Simulation summary

| formula | space group | method | mean atoms-in-molecules (AIM) charge on Ba [e] | mean atoms-in-molecules (AIM) charge on Sc [e] | mean atoms-in-molecules (AIM) charge on Sb [e] | mean atoms-in-molecules (AIM) charge on P [e] |
|---|---|---|---|---|---|---|
| tetragonal Ba2Sc2Sb2P | I4/mmm | r2SCAN+rVV10 | 1.22 | 1.58 | -1.83 | -1.95 |